Calculated properties

monoclinic Ba2SnBiP (space group P21/m, #11) | r²SCAN+rVV10 | ΔE_hull 34 meV per atom | cohesive energy Ec 3.75 eV/atom | density of states at the Fermi energy 0.05 per eV per atom | band-structure Sommerfeld coefficient γ_band 0.55 mJ/(mol K²) | crystal density 5.52 g/cc | heat of formation with spin-orbit effects included -0.946 eV/atom
HfZr2Ni2Rh2As4 (space group Pm) | r2SCAN | ΔE_hull 73 meV per atom | cohesive energy Ec 5.38 eV/atom | density of states at the Fermi energy 0.68 per eV per atom | band-structure Sommerfeld coefficient γ_band 17.5 mJ/(mol K²) | crystal density 8.88 g/cc | heat of formation with spin-orbit effects included -0.883 eV/atom